First-principles data

Cu2ZrF8 (I222) by HSE06 => sizes of the largest moments within atomic spheres (Cu) 0.82 μB
BaNiRuP2 (I-4m2) by HSE06 => sizes of the largest moments within atomic spheres (Ni) 0.47 μB, sizes of the largest moments within atomic spheres (Ru) 0.18 μB
Na2LiNi3O6 (P-1) by HSE06 => sizes of the largest moments within atomic spheres (Ni) 0.91 μB, sizes of the largest moments within atomic spheres (O) 0.13 μB
Ba3Sc2ZrO9 (P-3m1) by HSE06 => sizes of the largest moments within atomic spheres (O) 0.44 μB
RbLiCo2Br8 (P-1) by HSE06 => sizes of the largest moments within atomic spheres (Co) 2.86 μB, sizes of the largest moments within atomic spheres (Br) 0.17 μB
Rb2CoBeH6 (P-3m1) by HSE06 => sizes of the largest moments within atomic spheres (Co) 0.85 μB
Li4MnPtO6 (C2) by HSE06 => sizes of the largest moments within atomic spheres (Mn) 2.68 μB
Pb2BiIrO8 (Cmmm) by HSE06 => sizes of the largest moments within atomic spheres (Ir) 0.53 μB
MgNi2IrO6 (R3) by HSE06 => sizes of the largest moments within atomic spheres (Ni) 1.63 μB, sizes of the largest moments within atomic spheres (Ir) 1.14 μB, sizes of the largest moments within atomic spheres (O) 0.17 μB
CsUVCl6 (P312) by HSE06 => sizes of the largest moments within atomic spheres (U) 2.70 μB, sizes of the largest moments within atomic spheres (V) 2.50 μB
CaLaV2O6 (Pm) by HSE06 => sizes of the largest moments within atomic spheres (V) 1.43 μB
PbCuF4 (I4/mcm) by HSE06 => sizes of the largest moments within atomic spheres (Cu) 0.81 μB